With r2SCAN+U+rVV10, we obtain for CeVI6 in P-31m, trigonal a mh* (ab plane) of 4.7 mₑ and a c-axis hole mass mh,c of 5.6 mₑ.
With r²SCAN, we obtain for Sr2CuO2Cl in R-3m, rhombohedral a mh* (ab plane) of 12 mₑ.
Calculations on ErAl3C3 in P63/mmc, hexagonal with r²SCAN yield a mh* (ab plane) of 1.1 mₑ and a c-axis hole mass mh,c of 0.16 mₑ.
With r2SCAN+rVV10, we obtain for Ba2PCl in R-3m a mh* (ab plane) of 2.8 mₑ and a c-axis hole mass mh,c of 11 mₑ.
Calculations on BaCoCr2O8 in C2/m, monoclinic with r2SCAN+U yield an effective hole mass along a direction 2° from the a axis of 1.7 mₑ, a mh* (∥ b) of 3.5 mₑ and a hole effective mass at 2° from the normal to the ab plane of 8.2 mₑ.
With r2SCAN+rVV10, we obtain for Tl2GaBr3 in Immm, orthorhombic a c-axis hole mass mh,c of 0.41 mₑ, a mh* (∥ b) of 0.41 mₑ and a hole mass along the a-axis of 0.45 mₑ.
With r²SCAN, we obtain for SrAgAsO4 in Cmcm, orthorhombic a c-axis hole mass mh,c of 0.93 mₑ, a mh* (∥ b) of 1.7 mₑ and a hole mass along the a-axis of 7.2 mₑ.
With r2SCAN+rVV10, we obtain for Cs3PaTe4 in Cmmm, orthorhombic a c-axis hole mass mh,c of 0.73 mₑ, a mh* (∥ b) of 0.78 mₑ and a hole mass along the a-axis of 1.1 mₑ.